Calculated properties

G0W0 from r2SCAN run on MgMo2O4 [Fd-3m], start: r²SCAN finished: Eg (G0W0/r2SCAN) = 2.29 eV, G0W0/r2SCAN lowest spin-allowed direct bandgap = 2.29 eV, splitting between majority- and minority-spin conduction band minima in r²SCAN-based G0W0 = 0.00 eV, valence band edge spin splitting (G0W0 on r2SCAN) = 0.00 eV